{"formula": "Pr2Pt3", "sg": "Cmce", "xc": "r2SCAN", "unit cell volume [Å³]": 445.6, "number of formula units Z": 4, "volume per atom [Å³]": 22.28}